Calculated properties

- KAl4O6I (P6/mmm): MACE-MPA-0 (machine-learned potential) cell volume (12 atoms) 255.6 Å³, volume per atom 21.30 Å³